Computed values

cobalt hafnium silicide Co$_2$HfSi$_2$ (I4/mmm, No. 139) / HISS / average volume per atom 12.8 Å3/atom
In4AlN5 (Imm2), +1.2% uniaxial strain along [010] / mTASK / calculated band gap 0.80 eV
C$_{12}$H$_{12}$CuN$_2$O$_7$S (P-1, No. 2) / hybrid DFT (HSE06) / calculated band gap 3.50 eV
TiV2Fe (Immm) / DFT (r2SCAN) / incompressibility 199 GPa
strontium scandium platinum germanide Sr$_2$ScPt$_3$Ge$_4$ (P-4m2, No. 115) / DFT (r2SCAN) / principal component of the electric field gradient at the strontium site 2.62 ×10²¹ V/m² / EFG asymmetry parameter η at the Sr site 0.22 / size of the Sr NMR quadrupolar coupling C$_Q$ 19.3 MHz / highest pure quadrupole resonance frequency of strontium 3.21 MHz / principal component of the electric field gradient at the scandium site 0.91 ×10²¹ V/m² / EFG asymmetry parameter η at the Sc site 0.00
Cs2CaPaSe4 (P2/m) / hybrid DFT (HSE06) / calculated smallest valence-to-conduction band separation at the same k-point 2.09 eV
hafnium titanium phosphide HfTiP (P-62m, No. 189) / DFT (r2SCAN) / average volume per atom 16.0 Å3/atom
barium strontium tungsten oxide Ba$_2$SrWO$_6$ (R-3, No. 148) / DFT (r2SCAN) / crystal density 6.73 g/cm³
Pt-Pd-Bi compound PtPd$_4$Bi, slab cut parallel to the (010) plane, about 8 Å thick (on the ordered crystal's own axes), with Zn for the outermost Pd / DFT-PBEsol / mean NN distance 2.641 Å / separation of the outermost nuclei along the surface normal 7.110 Å / substituent–host NN distance in the slab 2.574 Å
VAsO$_2$Br (P2$_1$/m, No. 11) / hybrid DFT (HSE06) / calculated band gap 3.63 eV
La-Y-Ag compound LaY$_3$Ag$_2$ (P4/mmm, No. 123) / SG4 / average volume per atom 26.5 Å3/atom
MnGeN$_2$ (Pna2$_1$, No. 33) / DFT (r2SCAN) / rigidity modulus 75.9 GPa / Young's modulus 198 GPa / Poisson's ratio (μ) 0.30 / crystal density 5.46 g/cm³ / K 167 GPa / elastic anisotropy index Aᵁ 0.10 [experiment: density = 5.388 g/cm³ (MgGeN2 type, orthorhombic, calculated from unit cell)]
Nb$_4$C$_3$O$_2$ (R-3m, No. 166) / linear response in PBEsol / electron-phonon coupling strength 0.96
Fd-3m La2Zr2O7(110) on Fd-3m La2Hf2O7(110) / r²SCAN+rVV10 / work of separation 2.84 J/m2 / shortest interatomic distance across the interface 2.09 Å / interface dipole barrier -0.124 eV
cesium gold bromide Cs$_2$AuBr$_4$ (P4/mmm, No. 123) / r²SCAN+rVV10 / principal component of the electric field gradient at the cesium site -3.10 ×10²¹ V/m² / EFG asymmetry parameter η at the Cs site 0.54 / size of the Cs NMR quadrupolar coupling C$_Q$ 0.257 MHz / highest pure quadrupole resonance frequency of cesium 0.053 MHz / principal component of the electric field gradient at the bromine site 36.8 ×10²¹ V/m² / EFG asymmetry parameter η at the Br site 0.18
V6CN5 (Amm2) / PET-MAD-S 1.6 (machine-learned potential) / E$_f$ -0.98 eV/atom
La-Ag-Sn compound La$_8$Ag$_2$Sn (C2/m, No. 12) / DFT (r2SCAN) / imaginary dielectric function ε$_2$ (interband only) at 3 eV 9.3 / imaginary dielectric function ε$_2$ (interband only) at 5 eV 4.6
Ti$_4$SnC$_2$S (P-6m2, No. 187) / DFT (r2SCAN) / rigidity modulus 111 GPa / Young's modulus 271 GPa / Poisson's ratio (μ) 0.22 / crystal density 5.56 g/cm³ / K 160 GPa / elastic anisotropy index Aᵁ 0.03
Cu4ZnS4 (I-42m) / DFT (r2SCAN) / calculated band gap 0.00 eV
Hf$_3$SiO$_8$ (P-43m, No. 215) / DFT (r2SCAN) / crystal density 9.20 g/cm³ / formation energy with respect to competing phases 69 meV per atom / cohesive energy 7.43 eV/atom
indium tin antimonide InSnSb (F-43m, No. 216), on the lattice of AgSnSb / HISS+SOC / lowest zone-center optical phonon frequency (negative if imaginary) 111.1 1/cm
LiBaPuO5 (C2/c) / hybrid DFT (HSE06) / calculated band gap 3.12 eV
K$_3$SmGa$_3$B$_{12}$S$_{12}$I (P6$_3$22, No. 182) / DFT (r2SCAN) / mean net atomic charge of K from Bader analysis 0.87 e / mean net atomic charge of Sm from Bader analysis 2.04 e / mean net atomic charge of Ga from Bader analysis 1.32 e / mean net atomic charge of B from Bader analysis 0.47 e / mean net atomic charge of S from Bader analysis -1.12 e / mean net atomic charge of I from Bader analysis -0.85 e
wolframite-type GaTaO$_4$ / r²SCAN shifted to the HSE06 gap / long-wavelength index of refraction 2.09 / clamped-ion dielectric permittivity ε(∞) 4.35 / n(589 nm) 2.13 / optical birefringence (λ → ∞) 0.089 / Δn at 589 nm 0.096 / V-number 37
nickel platinum oxide NiPt$_3$O$_4$ (Fmmm, No. 69) / r²SCAN+U / highest magnetic moment on any atom 1.48 μ_B / magnetic polarization J 0.00 T / Fermi-level spin polarization magnitude 0.00 % / energy by which FM order is favored over the best competing order -4 meV per magnetic atom
ordered K0.25Li0.75US3 (Im-3, No. 204) / DFT (r2SCAN) / energy above the hull (EAH) 77 meV per atom / cohesive energy 4.68 eV/atom / crystal density 4.87 g/cm³ / E$_{form}$ (SOC) -1.548 eV/atom
La-Ag-Bi compound La$_2$AgBi (P4/mmm, No. 123) / r²SCAN+rVV10 / net magnetic moment μ 0.24 μB per atom
Ga$_5$N$_2$P$_2$Sb (R3m, No. 160) / SevenNet-0 (machine-learned potential) / incompressibility 60 GPa
ordered InP$_{0.2}$As$_{0.8}$ (R3m, No. 160) / DFT (r2SCAN) (remark: doubtful: the gap is so narrow that the bands may be inverted) / hole effective mass (harmonic mean over directions) 0.049 mₑ
Cs4SiTe4 (P-43n) / r²SCAN+rVV10 / vibrational Helmholtz free energy at 50 K 14 meV per atom / vibrational Helmholtz free energy at 100 K 3 meV per atom / vibrational Helmholtz free energy at 200 K -35 meV per atom / vibrational Helmholtz free energy at 298 K -84 meV per atom / vibrational Helmholtz free energy at 600 K -280 meV per atom / vibrational Helmholtz free energy at 1000 K -600 meV per atom
scandium cobalt gold carbide Sc$_2$CoAuC (P4/mmm, No. 123) / DFT (r2SCAN) / rigidity modulus 72.3 GPa / Young's modulus 184 GPa / Poisson's ratio (μ) 0.27 / crystal density 7.76 g/cm³ / K 132 GPa / elastic anisotropy index Aᵁ 0.71
BaAmO3 (C2/c) / DFT (r2SCAN) / energy separation to the next valence band of the same spin 0.00 eV